We ran r2SCAN on TiTa3C2 (P3m1, #156) and found that its unit-cell volume is 81.74 Å³ and its number of formula units Z is 1.